First-principles data

## triclinic PbI2 (lead iodide) (P1, No. 1)
DFT-PBE results
unit-cell volume: 889.9 Å³
number of formula units Z: 6

## Cd5SSe4 (R3m)
r²SCANh results
unit-cell volume (hexagonal axes): 839.6 Å³
number of atoms in the cell: 30

## rhombohedral Cs6OBr4 (R-3c, No. 167)
MACE-MPA-0 (machine-learned potential) results
unit-cell volume (hexagonal axes, Z = 6): 2994 Å³

## RbAuSeTe2 (C2/c)
hybrid DFT (HSE06) results
unit-cell volume (Z = 4): 740.6 Å³

## hexagonal YZn2 (P6/mmm, No. 191)
DFT-PBEsol results
unit-cell volume (3 atoms): 57.96 Å³
volume per atom: 19.32 Å³

## Sc8As4S3 (C2/m)
DFT (r2SCAN) results
unit-cell volume: 604.5 Å³
number of formula units Z: 2

## rhombohedral GaIn3Sb4 (R-3m, No. 166)
DFT (r2SCAN) results
unit-cell volume (hexagonal axes): 649.0 Å³
number of formula units Z: 3
volume per atom: 27.04 Å³

## rhombohedral Zr2CTe (R-3m, No. 166)
DFT-PBEsol results
unit-cell volume (hexagonal axes): 214.2 Å³
number of atoms in the cell: 12

## orthorhombic ScCuCsSe3 (Cmcm, No. 63)
r²SCAN+rVV10 results
unit-cell volume: 631.9 Å³
number of atoms in the cell: 24

## rhombohedral chromium tribromide
rev-vdW-DF2 results
unit-cell volume (hexagonal axes): 630.5 Å³
number of atoms in the cell: 24
volume per atom: 26.27 Å³

## monoclinic PdSr2C3 (P2/m, No. 10)
DFT (r2SCAN) results
unit-cell volume (Z = 1): 101.4 Å³

## HfCuSi (P63/mmc)
DFT-PBEsol results
unit-cell volume (Z = 2): 90.09 Å³
volume per atom: 15.01 Å³

## LiY3S3TeSe (P-6)
DFT-PBE results
unit-cell volume: 331.2 Å³
number of atoms in the cell: 9

## monoclinic Au2AgTiP5 (Pm, No. 6)
r²SCAN+rVV10 results
unit-cell volume (Z = 8): 1241 Å³
volume per atom: 17.23 Å³

## Sc4Pd2Pt3 (C2/m)
DFT (r2SCAN) results
unit-cell volume (18 atoms): 312.1 Å³
volume per atom: 17.34 Å³

## tetragonal Ni2ZnO4 (I41/a, No. 88)
DFT (r2SCAN) results
unit-cell volume: 273.3 Å³
number of atoms in the cell: 28

## monoclinic RhCuTlCl6 (C2, No. 5)
r²SCAN+rVV10 results
unit-cell volume: 459.7 Å³
number of formula units Z: 2

## tetragonal Na3SiH7 (P4/mbm, No. 127)
PET-MAD-S 1.6 (machine-learned potential) results
unit-cell volume (Z = 2): 229.3 Å³

## orthorhombic GaBNP (Pmm2, No. 25)
r²SCAN+rVV10 results
unit-cell volume: 131.0 Å³
number of formula units Z: 2

## tetragonal Hg2GeO4 (I41/a, No. 88)
r²SCAN+U results
unit-cell volume (28 atoms): 515.8 Å³

## rhombohedral OsMg2TlO6 (R-3, No. 148)
hybrid DFT (HSE06) results
unit-cell volume (hexagonal axes, 60 atoms): 684.6 Å³

## Ga2AlNSb2 (I-4m2)
DFT-PBE results
unit-cell volume: 275.2 Å³
number of atoms in the cell: 12
volume per atom: 22.94 Å³

## cubic Al7Ag (Fm-3m, No. 225)
DFT-PBEsol results
unit-cell volume: 518.3 Å³
number of atoms in the cell: 32

## Si3C2Ge (P3m1)
DFT (LDA) results
unit-cell volume: 158.6 Å³
number of formula units Z: 2